First-principles data

crystal & space group & theory & cell volume V [Å³] & number of formula units Z \\
\hline
WMoSi4 & Cmme & DFT-PBEsol & 320.8 & 4 \\